According to MACE-MPA-0 (machine-learned potential), HfZr₂N₃ (001) (space group I4/mmm) (film thickness 6.9 Å) has a surface energy γ of 1.4 J m⁻².

According to DFT-PBE, γ′-Pt₃Al (111) has a surface energy γ of 1.6 J m⁻².

At the DFT-r2SCAN level, chalcopyrite CuAlS₂ (101) shows a surface energy γ of 0.6 J m⁻².

At the DFT-PBE level, pyrite-type CdS₂ (001) (space group Pa3̄) (film thickness 12.6 Å) shows a surface energy γ of 0.2 J m⁻².

According to r2SCAN+rVV10, the (010) surface of RbTl3O2F4 (space group Pmc21) has a surface energy γ of 0.3 J m⁻².

At the DFT-PBE level, the (10-13) surface of SrAgAs (space group P63/mmc) shows a surface energy γ of 0.8 J m⁻².

At the DFT-r2SCAN level, bcc Li (110) (film thickness 7.3 Å) shows a surface energy γ of 0.5 J m⁻².

At the DFT-PBE level, CuAl₃ (010) (space group C2/m) (film thickness 4.2 Å) (remark: doubtful: it includes the strain energy of another functional's geometry) shows a surface energy γ of 1.1 J m⁻².

According to DFT-PBEsol, delafossite CuScO₂ (101̄0) (space group R3̄m) (film thickness 4.6 Å) has a surface energy γ of 2.1 J m⁻².

At the r2SCAN+rVV10 level, Sc₂OsZn (331) (space group Fm3̄m) shows a surface energy γ of 2.0 J m⁻².

At the RPBE level, Ti₂AlAs (100) (space group Imm2) (film thickness 6.9 Å) (remark: doubtful: it includes the strain energy of another functional's geometry) shows a surface energy γ of 1.3 J m⁻².

At the PBE+D3 level, ordered Ga₀.₆Al₀.₄P₀.₄As₀.₆ (112̄0) (space group R3m) (film thickness 6.0 Å) (remark: doubtful: it includes the strain energy of another functional's geometry) shows a surface energy γ of 0.9 J m⁻².

According to r2SCAN+rVV10, Na₂Sc₄Pd₅ (001) (space group I4/mmm) has a surface energy γ of 0.3 J m⁻².

According to r2SCAN+rVV10, LaPtP (105) (space group I4₁md) has a surface energy γ of 1.4 J m⁻².

At the DFT-r2SCAN level, ordered Al₀.₇₅In₀.₂₅ (100) (space group I4/mmm) (film thickness 8.4 Å) (remark: doubtful: it includes the strain energy of another functional's geometry) shows a surface energy γ of 0.8 J m⁻².

According to DFT-r2SCAN, Ac₂PdAs₂ (011̄5) (space group R3m) has a surface energy γ of 0.8 J m⁻².

At the PET-OMat-S (machine-learned potential) level, Fe₃Co₃NiPd₂ (101̄0) (space group P31m) (film thickness 7.7 Å) shows a surface energy γ of 1.9 J m⁻².

According to DFT (LDA), CaV₂O₆ (110) (space group C2/m) (film thickness 13.7 Å) (remark: doubtful: it includes the strain energy of another functional's geometry) has a surface energy γ of 0.7 J m⁻².

According to rSCAN, the (001) surface of scheelite-type BaWO4 (space group I41/a) (6.5 Å film) (remark: doubtful: it includes the strain energy of another functional's geometry) has a surface energy γ of 0.4 J m⁻².

At the r2SCAN+rVV10 level, RuOCl₂ (001) (space group Immm) shows a surface energy γ of 0.1 J m⁻².

According to DFT-r2SCAN, Li₅Nd₄LuSe₂S₈ (001) (space group P1) has a surface energy γ of 0.3 J m⁻².

At the DFT-PBE level, NbReSi (101̄0) (space group P6̄2m) (film thickness 17.9 Å) shows a surface energy γ of 2.6 J m⁻².

According to DFT-PBEsol, EuFe₂As₂ (101) (space group I4/mmm) (film thickness 7.4 Å) has a surface energy γ of 1.5 J m⁻².

At the DFT-PBEsol level, LaCuCd (202̄1) (space group P6̄2m) shows a surface energy γ of 1.0 J m⁻².

At the DFT-PBE level, MgTa₂O₆ (100) (space group P4₂/mnm) (film thickness 7.2 Å) shows a surface energy γ of 1.0 J m⁻².

At the DFT-PBE level, L12 MnNi₃ (111) (space group Pm3̄m) (film thickness 6.2 Å) shows a surface energy γ of 2.0 J m⁻².

According to DFT-r2SCAN, MnPdGe (101̄0) (space group P6̄2m) (film thickness 16.3 Å) (remark: doubtful: it includes the strain energy of another functional's geometry) has a surface energy γ of 1.3 J m⁻².

According to DFT-PBE, Au₂Cu (0001) (space group P3̄m1) (film thickness 6.6 Å) (remark: doubtful: it includes the strain energy of another functional's geometry) has a surface energy γ of 0.5 J m⁻².

At the DFT-r2SCAN level, TiSe (001) (space group Pnma) (film thickness 9.4 Å) shows a surface energy γ of 1.1 J m⁻².

At the optB86b-vdW level, the (100) surface of WMoIn2As2 (space group C2/m) (9.3 Å film) (remark: doubtful: it includes the strain energy of another functional's geometry) shows a surface energy γ of 0.4 J m⁻².

According to DFT-r2SCAN, Mg₄Cu₃Sb₄ (100) (space group P4̄3m) (alt. termination) has a surface energy γ of 0.8 J m⁻².

According to r2SCAN+rVV10, antiperovskite Sc₃InB (221) has a surface energy γ of 1.7 J m⁻².